Calculated properties

Within r²SCAN, InAlTe3 (indium aluminum telluride) in Cc is found to have a volume of the unit cell (Z = 4) of 706.0 Å³. Within r²SCAN, the Ca-Rh-Ag compound Ca3RhAg in Fmmm is found to have a volume of the unit cell (40 atoms) of 1034 Å³. SrAl2SnO6 (strontium aluminum tin oxide) in R32 was studied in SevenNet-0 (machine-learned potential), where its volume of the unit cell (hexagonal axes, Z = 3) equals 321.5 Å³. NiAs-type NbS was studied in mBEEF, where its volume of the unit cell equals 61.12 Å³, its number of atoms in the cell equals 4 and its volume per atom equals 15.28 Å³. Cs4GeO4 in P-42_1c was studied in r²SCAN, where its volume of the unit cell (18 atoms) equals 458.6 Å³. Li3GeS in R-3m was studied in r²SCAN+rVV10, where its volume of the unit cell (hexagonal axes, 30 atoms) equals 487.5 Å³. Within HSE06, the W-Ga-Al compound WGaAl2 in I4/mmm is found to have a volume of the unit cell (Z = 2) of 119.4 Å³. Within r²SCAN+rVV10, TlBa2NbO6 in R-3 is found to have a volume of the unit cell (hexagonal axes, Z = 3) of 444.3 Å³ and a volume per atom of 14.81 Å³. Within LDA, BaCuZnGa2 in I-4m2 is found to have a volume of the unit cell (Z = 2) of 199.1 Å³. Within optB88-vdW, wulfenite (MoPbO4) is found to have a volume of the unit cell (Z = 4) of 364.3 Å³. Os2MgZn4Ga in R-3m was studied in GGA-PBE, where its volume of the unit cell (hexagonal axes, Z = 3) equals 350.9 Å³. Mg2ZnO3 (magnesium zinc oxide) in Immm was studied in PW91, where its volume of the unit cell equals 118.6 Å³ and its number of formula units Z equals 2. Within r²SCAN+U+rVV10, Cs3WBr8 in Cmc21 is found to have a volume of the unit cell (Z = 4) of 1767 Å³. SiO2 in C2 was studied in Vashishta (force field), where its volume of the unit cell (Z = 8) equals 405.5 Å³ and its volume per atom equals 16.89 Å³. Within r²SCAN+rVV10, Tl2Bi2NpS6 in C2/m is found to have a volume of the unit cell of 629.6 Å³ and a number of atoms in the cell of 22. Within PET-OMat-S (machine-learned potential), CsGaH4 (cesium gallium hydride) in Pnma is found to have a volume of the unit cell of 486.9 Å³ and a number of atoms in the cell of 24. the V-Cr-Fe compound VCrFe4 in F-43m was studied in r²SCAN (remark: doubtful), where its volume of the unit cell equals 310.1 Å³, its number of formula units Z equals 4 and its volume per atom equals 12.92 Å³. 18R-ZnS in R3m was studied in GGA-PBEsol, where its volume of the unit cell (hexagonal axes) equals 691.7 Å³ and its number of atoms in the cell equals 36. Within MEAM (force field), MnFe4Co2 in Fmm2 is found to have a volume of the unit cell of 325.3 Å³ and a number of atoms in the cell of 28. the Au-Cu compound Au5Cu3 in I4mm was studied in r²SCAN (remark: doubtful: two programs disagree under PBEsol), where its volume of the unit cell (Z = 2) equals 245.9 Å³ and its volume per atom equals 15.37 Å³. Sn3N4 (tin nitride) in I-43d was studied in GGA-PBE, where its volume of the unit cell (28 atoms) equals 428.3 Å³ and its volume per atom equals 15.30 Å³. Within MS2, Y3GaO (yttrium gallium oxide) in Pm-3m is found to have a volume of the unit cell of 101.9 Å³ and a number of atoms in the cell of 5. GeSe in P6_3mc was studied in rev-vdW-DF2, where its volume of the unit cell equals 114.2 Å³ and its number of atoms in the cell equals 4. Within LDA, SbSeI in Pnma is found to have a volume of the unit cell of 353.3 Å³ and a number of atoms in the cell of 12. Ni7Cu4Sn3Sb5 (nickel copper tin antimonide) in Amm2 was studied in r²SCAN, where its volume of the unit cell (38 atoms) equals 613.7 Å³ and its volume per atom equals 16.15 Å³. Within GGA-PBEsol, KLiSe (potassium lithium selenide) in P4/nmm is found to have a volume of the unit cell (Z = 2) of 142.8 Å³ and a volume per atom of 23.80 Å³. Within r²SCAN, the Sc-Rh-Sn compound ScRh4Sn3 in I4/mmm is found to have a volume of the unit cell of 266.4 Å³, a number of formula units Z of 2 and a volume per atom of 16.65 Å³. the Ba-Mg-Zn compound BaMgZn4 in P6/mmm was studied in r²SCAN, where its volume of the unit cell (Z = 1) equals 132.2 Å³. Within r²SCAN, the Zr-Ga compound ZrGa3 in I4/mmm is found to have a volume of the unit cell (8 atoms) of 137.3 Å³. MgIn2HfO6 in R-3 was studied in r²SCAN, where its volume of the unit cell (hexagonal axes, Z = 3) equals 371.0 Å³. Ga2In4As3Sb3 in P3m1 was studied in PET-MAD-S 1.6 (machine-learned potential), where its volume of the unit cell (12 atoms) equals 356.8 Å³. Cd2RbBO3Br2 in R32 was studied in LDA, where its volume of the unit cell (hexagonal axes, 27 atoms) equals 695.3 Å³.